Simulation summary

| crystal | symmetry | case | method | surface energy [J/m2] |
|---|---|---|---|---|
| orthorhombic ThMn2Pt3Sb3 (010) | Imm2 | - | r²SCAN | 0.91 |
| YPd5Al2 | I4/mmm | (100) surface, 4.1 Å film | r²SCAN | 1.57 |